| Crystal | Space group | Method | Remark | Result |
|---|---|---|---|---|
| triclinic AlVO4 (aluminium orthovanadate) | P-1, #2 | r2SCAN | - | unit-cell volume (Z = 6) 424.4 Å³; volume per atom 11.79 Å³ |
| Ba3SrTe2Se2 | R-3m | r²SCAN+rVV10 | - | unit-cell volume (hexagonal axes) 910.1 Å³; number of atoms in the cell 24; volume per atom 37.92 Å³ |
| tetragonal Li1 Sb1 | P4/mmm, #123 | PET-OMAD-S (machine-learned potential) | - | unit-cell volume 41.94 Å³; number of formula units Z 1; volume per atom 20.97 Å³ |
| orthorhombic CuSeO3 (cupric selenite) | Pnma, #62 | r²SCAN+U | - | unit-cell volume (Z = 4) 298.4 Å³; volume per atom 14.92 Å³ |
| orthorhombic N5 Nb1 Ti2 Zr2 | Immm, #71 | PBEsol | - | unit-cell volume 211.8 Å³; number of formula units Z 2 |
| CoSnO3 | R3c | r2SCAN | - | unit-cell volume (hexagonal axes) 335.7 Å³; number of atoms in the cell 30 |
| trigonal Br6 Ce1 Li1 Na1 | P-31c, #163 | r²SCAN+rVV10 | - | unit-cell volume (Z = 2) 540.4 Å³; volume per atom 30.02 Å³ |
| rhombohedral AgAlS2 (silver thioaluminate) | R3m, #160 | r²SCAN+rVV10 | - | unit-cell volume (hexagonal axes) 218.6 Å³; number of atoms in the cell 12 |
| tetragonal Br4 F7 Mg2 Rb3 | I4/mmm, #139 | r²SCAN+rVV10 | - | unit-cell volume (Z = 2) 646.1 Å³ |
| orthorhombic Cr1 O3 Zr1 | Pnma, #62 | PET-OMat-S (machine-learned potential) | not the ground state | unit-cell volume 248.9 Å³; number of formula units Z 4 |
| hexagonal TiS (titanium monosulphide) | P-62m, #189 | LDA | - | unit-cell volume (6 atoms) 95.60 Å³; volume per atom 15.93 Å³ |
| triclinic As2 Cs2 Ga2 O9 | P-1, #2 | r2SCAN | - | unit-cell volume 544.8 Å³; number of formula units Z 2 |